compound	space group	functional	total magnetic moment [μB per formula unit]
FrZnCmTe3	Cmcm	r2SCAN+rVV10	0.00
Na₃Cm₂(BO₃)₃	Amm2	r2SCAN meta-GGA	0.00
CeCmPo₆	Amm2	r2SCAN+rVV10	0.00